We ran Slack's formula on r²SCAN's elastic constants on cubic SmN in #225 and found that its lattice thermal conductivity at 300 K by Slack's formula is 88.9 W/(m K).